First-principles data

Q: What does r²SCAN give for Ir2LaZn2 (P4/mmm, No. 123)?
A: The number of 3d electrons per zinc atom in filled states is 10 and the occupied Zn 3d band center relative to the Fermi level is -7.25 eV.

Task: estimate the r2SCAN+U result for Cr2PaSbO8 (I-4m2).
Answer: number of 5s electrons per antimony atom in filled states 1.7, band center ε_5s − E_VBM of occupied Sb states -6.77 eV, number of 5p electrons per antimony atom in filled states 1.2, band center ε_5p − E_VBM of occupied Sb states -5.93 eV, number of 2p electrons per oxygen atom in filled states 4.8 and band center ε_2p − E_VBM of occupied O states -4.36 eV